First-principles data

When Y3BiO3 [C2/m] is calculated with r2SCAN meta-GGA (remark: without LO-TO splitting), the top zone-centre optical mode is 529 cm-1.
We ran HSE06 hybrid DFT on rhombohedral Pt$_{3}$Se$_{8}$ [R$\bar{3}$] (remark: without LO-TO splitting) and found that its top zone-centre optical mode is 229 cm-1.
When cubic RuCoGaGe [F$\bar{4}$3m] is calculated with SevenNet-0 (machine-learned potential) (remark: without LO-TO splitting), the top zone-centre optical mode is 175 cm-1.
When rhombohedral ZnIn$_{2}$S$_{4}$ (indium zinc sulfide) [R3m] is calculated with r2SCAN+rVV10 (remark: without LO-TO splitting), the top zone-centre optical mode is 384 cm-1.
We ran MEAM (force field) on tetragonal V$_{8}$Pd [I4/mmm] (at 1.5 gigapascals) (remark: without LO-TO splitting) and found that its top zone-centre optical mode is 266 cm-1.
We ran DFT (PBEsol) on hexagonal Ba$_{2}$PtCuSb$_{2}$ [P$\bar{6}$m2] (remark: without LO-TO splitting) and found that its top zone-centre optical mode is 189 cm-1.
When NASICON-type RbTi$_{2}$(PO$_{4}$)$_{3}$ is calculated with r2SCAN meta-GGA (remark: without LO-TO splitting), the top zone-centre optical mode is 1222 cm-1.
When orthorhombic SrSc$_{2}$O$_{4}$ (strontium scandate) [Ama2] ((010) biaxial strain, ε = +0.5%) is calculated with r2SCAN meta-GGA (remark: without LO-TO splitting), the top zone-centre optical mode is 733 cm-1.
We ran DFT (PBEsol) on hexagonal VZr$_{2}$ [P6/mmm] (remark: without LO-TO splitting) and found that its top zone-centre optical mode is 188 cm-1.
When tetragonal Ti$_{3}$Fe$_{2}$Zn [P4/mmm] is calculated with r2SCAN meta-GGA (remark: without LO-TO splitting), the top zone-centre optical mode is 357 cm-1.
When Han purple (BaCuSi$_{2}$O$_{6}$) [I4/mmm] is calculated with r2SCAN meta-GGA (remark: has imaginary modes; without LO-TO splitting), the top zone-centre optical mode is 1099 cm-1.
When monoclinic BaCaNi [P2$_{1}$/m] (-2% axial strain in the [100] direction) is calculated with GAM (remark: without LO-TO splitting), the top zone-centre optical mode is 179 cm-1.